First-principles data

With r2SCAN, we obtain for BaAg₂In₂ (No. 139) a CIELAB lightness of 82, a redness (a*) of -1, a yellowness (b*) of 4 and a chroma in the CIE L*a*b* colour space of 4.

Calculations on Ba₂Ga₃Al₄Ge (No. 115) ((001) biaxial strain, ε = +3%) with PBEsol (remark: doubtful) yield an E_strain of 12.31 meV/atom.